{"formula": "amorphous Al25Hf12.5O62.5 (at.%)", "case": "selenium-for-oxygen substitution (SeO), site-averaged, E_F at the VBM, chemical potentials from trigonal Se and O2 molecules", "xc": "r2SCAN", "remark": "the same calculation in HSE06 failed its lab check; a learned potential made the glass", "E_f (q = +2) [eV]": 2.44, "E_f (q = +1) [eV]": 3.92, "E_f (q = 0) [eV]": 5.26, "E_f (q = -1) [eV]": 9.41}
{"formula": "amorphous Ta28.57O71.43 (at.%)", "case": "sulfur-for-tantalum substitution (STa), mean over sites, Fermi level at the valence band's top, against orthorhombic S8 and bcc Ta", "xc": "r2SCAN", "remark": "the same calculation in HSE06 failed its lab check; a learned potential made the glass", "E_f (q = +1) [eV]": 5.37, "E_f (q = 0) [eV]": 8.75, "E_f (q = -1) [eV]": 9.69}